compound & space group & case & theory & remark & result \\
\hline
hexacelsian (barium aluminum silicate) & P-3 & - & r²SCAN & - & field gradient Vzz (Ba) 2.28 ×10²¹ V/m²; field gradient's asymmetry (Ba) 0.00; quadrupole coupling size (Ba) 13.0 MHz; highest NQR line (Ba) 6.49 MHz; field gradient Vzz (Al) -0.85 ×10²¹ V/m²; field gradient's asymmetry (Al) 0.00 \\
Sn (100)/Ge3N4 (10-10) interface & - & - & r²SCAN+rVV10 & this method failed a lab check: work of separation & work of separation 1.78 J/m² \\
hexagonal Sc3Ag3Ge2Si & P-62m & - & r²SCAN & - & absorption of a small sphere in water (400 to 700 nm) 12 μm²/μm³; absorption of a small sphere in water (700 to 1350 nm) 4.4 μm²/μm³ \\
CmPN3 & P21 & - & r²SCAN & - & nearest neighbours (P–N) 1.61 Å; nearest neighbours (Cm–N) 2.20 Å \\
monoclinic Pd3PtAu6 & P21/m & - & r²SCAN & - & electrons per atom (filled shells, Pd 4d) 9.4; band centre from the Fermi level (filled shells, Pd 4d) -2.07 eV; electrons per atom (filled shells, Pt 5d) 9.1; band centre from the Fermi level (filled shells, Pt 5d) -2.50 eV; electrons per atom (filled shells, Au 5d) 9.7; band centre from the Fermi level (filled shells, Au 5d) -4.08 eV \\
orthorhombic SrNiN & Pnma & neutral nitrogen-site vacancy, 4c position, (x, y, z) = (0.24, 0.25, 0.31), nitrogen-rich environment & r²SCAN & - & unrelaxed formation energy 2.77 eV; change of net moment -0.4 μB \\
tetragonal NiMn2N2 & I4/mmm & - & r²SCAN & - & electrons per atom (filled shells, Ni 3d) 8.8; band centre from the Fermi level (filled shells, Ni 3d) -1.80 eV; electrons per atom (filled shells, Mn 3d) 5.3; band centre from the Fermi level (filled shells, Mn 3d) -3.40 eV; electrons per atom (filled shells, N 2p) 4.4; band centre from the Fermi level (filled shells, N 2p) -5.21 eV \\
TaON & C2/m & N vacancy, site 4i at 0.05 0 0.86 & DD-RSH-CAM & - & transition level above valence band (+3/+1) 2.86 eV; transition level below conduction band (+3/+1) 1.01 eV \\
tetragonal SmAsSe & P4/nmm & - & r²SCAN & - & wavelength (dip in reflectance) 480 nm; reflectance (dip in reflectance) 20 % \\
tetragonal ZrPt2Ni & P4/mmm & - & EAM (force field) & doubtful: it relaxed to a cell whose proportions differ from the given one's by over 8% & lowest optical phonon at the zone centre (negative if imaginary) 68.55 cm⁻¹ \\
MoSi2-type Au2Al & - & +0.8% uniaxial deformation along [110] & PET-OMat-S (machine-learned potential) & without LO-TO splitting & highest zone-center phonon 191 cm⁻¹ \\
Mg2AgAu3 & C2/m & - & r²SCAN & - & states at the Fermi level 0.24 per eV per atom \\
tetragonal ScMgCu4Sn2 & P4/mmm & - & r²SCAN & - & electrons per atom (filled shells, Sn 5p) 3.7; band centre from the Fermi level (filled shells, Sn 5p) -3.92 eV \\
triclinic Cu3CoF8 & P1 & - & r²SCAN+U & without LO-TO splitting & highest zone-center phonon 601 cm⁻¹ \\
Ti3Ta & Imm2 & - & r²SCAN & - & states at Fermi level with spin-orbit coupling 1.05 per eV per atom; cohesive energy with spin-orbit coupling 5.29 eV/atom \\
orthorhombic Ti5Ru6Zn & Immm & - & r²SCAN & - & resistivity times mean free path along worst axis 17.9 ×10⁻¹⁶ Ω m² \\
monoclinic MnZnF4(010) surface & P21/c & 4.8 Å slab & GGA-PBEsol & not the ground state & largest spin moment on one atom 4.000 μB \\
monoclinic AgHg2InS4 & Cm & - & DFT-LDA & - & volume 24 Å³ per atom \\
monoclinic Ag2CdSiSeS3 & Cm & - & r²SCAN & - & percent change of axes for 1 percent of volume (a) 0.29; percent change of axes for 1 percent of volume (b) 0.37; percent change of axes for 1 percent of volume (c) 0.35 \\
Ti2CuPd5 & I4/mmm & -2.4% biaxial strain in the (001) plane & CHGNet 0.3.0 (machine-learned potential) & - & lowest optical phonon at the zone centre (negative if imaginary) 23.95 cm⁻¹ \\
ScTe (10-11)/MgO (100) interface & - & - & r²SCAN+rVV10 & this method failed a lab check: work of separation & work of separation 0.61 J/m² \\
tetragonal FeCo4Al3 & P4/mmm & - & r²SCAN & the magnetic order is undecided & largest atomic moment 3.03 μB; magnetisation 0.70 T; size of the spin polarisation at Fermi level 45 %; lead of parallel spins over the best other order 0.0 meV per magnetic atom \\
monoclinic Sb2OSe2 & C2/m & - & r²SCAN+rVV10 and r²SCAN & - & strongest infrared line 561 cm-1; strongest infrared line's intensity 1382 km/mol; total infrared intensity 4357 km/mol; highest polar longitudinal frequency 620 cm-1 \\
cubic zirconium oxide sulfide & - & at 600 kelvin & r²SCAN & - & cubic forces at classical thermal displacements percent of harmonic 19; four phonon percent of heat carrying phonons scattering 6; tunnelling percent of conductivity 6 \\
monoclinic Au5Ag2Cu & C2/m & neutral antisite silver on the gold sublattice (next to 8 Au and 4 Cu), 32-atom supercell & r²SCAN+SOC & - & density of states within about 0.4 eV of the Fermi level 0.285 states/eV per atom \\
SiN1.083 glass (ρ = 2.982 g/cm³) & - & - & r²SCAN+rVV10 & a learned potential made the glass & Cahill-Pohl minimum thermal conductivity at 300 K 1.5 W/(m K); Cahill-Pohl minimum thermal conductivity at high temperature 2.3 W/(m K); longitudinal speed of sound 9.91 km/s; transverse speed of sound 5.79 km/s \\
Se-Sb-Ge glass (29 at.% Sb and 10 at.% Ge, balance Se) & - & - & r²SCAN+rVV10 & a learned potential made the glass & mean Born charge (Ge) 2.56 e; mean Born charge (Sb) 3.03 e; mean Born charge (Se) -1.89 e \\
monoclinic SnMoS4 & Cm & at the lattice parameters of SnMoSe4 & r²SCAN+rVV10 & - & mean distance to the nearest neighbour 2.463 Å; mean distance from the S site to its first shell of neighbours 2.515 Å \\
orthorhombic CsUMoO6 & Imma & - & HSE & - & calculated least direct gap 0.44 eV \\
triclinic C22H24N2O6S & P1 & - & r²SCAN+rVV10 & - & bulk over shear modulus 2.46; longitudinal sound speed 3.59 km/s; transverse sound speed 1.84 km/s; mean sound speed 2.06 km/s; Debye temperature 290 K; minimum lattice thermal conductivity 0.91 W/(m K) \\
monoclinic CaZnP & C2/m & - & HSE12s & - & electron effective mass 0.46 electron masses \\
rhombohedral K3Au3Sb2 & R-3m & oxygen dopant on an antimony site, defect formation energy minimized over growth conditions & r²SCAN+rVV10 with HSE06 band edges & - & formation energy with Fermi level in mid gap 2.17 eV \\